Simulation summary

Within the RPA on the volume (on r²SCAN's orbitals), Hf₄BN₂ in Cmcm, orthorhombic is found to have a volume by the RPA of 13.45 Å³ per atom.